Simulation summary

crystal & space group & functional & lattice thermal conductivity in its best direction at 300 K by the Boltzmann equation in r2SCAN [W/(m K)] \\
\hline
K2CuNbSe4 & Fddd & r2SCAN & 0.85 \\